Calculated properties

Ba2Si2O5Cl2 (space group R32) by optB86b-vdW → volume of the unit cell (hexagonal axes) 630.3 Å³, number of formula units Z 3
Co2FeGa (space group Fm-3m) by MACE-MPA-0 (a learned potential that was trained on PBE), at its own relaxed structure and not DFT's → volume of the unit cell 188.8 Å³, number of atoms in the cell 16, volume per atom 11.80 Å³
Rb2LiScP2 (space group Ibam) by HSEsol → volume of the unit cell 635.8 Å³, number of formula units Z 4
ZrInZn2 (space group I-4m2) by DFT (PBEsol) → volume of the unit cell (8 atoms) 145.9 Å³, volume per atom 18.24 Å³
Ga4As3N (space group P-43m) by DFT (r2SCAN) → volume of the unit cell (Z = 1) 155.2 Å³
Ga3InN4 (space group R3m) by r²SCAN+D3(BJ)-ATM → volume of the unit cell (hexagonal axes, 24 atoms) 295.3 Å³
Sc4IrGe8 (space group Pmm2) by DFT (r2SCAN) → volume of the unit cell 238.2 Å³, number of atoms in the cell 13, volume per atom 18.32 Å³
TiAl3Cu12 (space group Fmm2) by DFT (PBEsol) → volume of the unit cell (64 atoms) 773.6 Å³
CsK3S2 (space group P-4m2) by vdW-DF-C09 → volume of the unit cell 211.7 Å³, number of formula units Z 1
Zr4SiCdC2 (space group P-6m2) by PET-MAD-S 1.6 (machine-learned potential) → volume of the unit cell 138.5 Å³, number of formula units Z 1, volume per atom 17.31 Å³
CdPb3Zn2O6 (space group Cmm2) by r²SCAN+rVV10 → volume of the unit cell (Z = 2) 405.6 Å³
AuI2Br (space group P-1) by r²SCAN+rVV10 → volume of the unit cell (Z = 2) 276.7 Å³, volume per atom 34.59 Å³